formula  space group  functional  remark  net moment m per formula unit [μB]
CuAgCoBr$_{4}$  #82  PBEsol  another spin order may be lower  3.00
Li$_{2}$CaGeO$_{4}$ (lithium calcium germanate)  #31  r²SCAN  -  0.00
TaNbSi  #127  r²SCAN  -  0.00
NiPt$_{5}$Fe$_{2}$  #139  r²SCAN  another spin order may be lower  9.89
NaPd$_{2}$  #227  r²SCAN  -  0.00
Ba2HfRuO6  P4/mmm  WC  not the ground state  1.31
Nb$_{3}$Ir  #223  PBE  -  0.00
BaSr$_{2}$Au$_{2}$  #148  r²SCAN  -  0.00
Sb$_{3}$Te$_{2}$  #164  r²SCAN  -  0.00
PuIn3  Pm-3m  OFR2  -  0.00
Na$_{2}$Si$_{2}$O$_{5}$ (disodium disilicate)  #4  r²SCAN  -  0.00
CdOsCl$_{6}$  #148  r²SCAN  another spin order may be lower  2.0
MnRh$_{2}$O$_{4}$  #227  r²SCAN  -  0.00
BiCd$_{2}$O$_{2}$(AsO$_{4}$)  #36  r²SCAN  -  0.00
cubic perovskite BaFeO$_{3}$  -  rVV10+U  -  4.11
Bi2ZnO6  P42/mnm  r²SCAN  -  0.00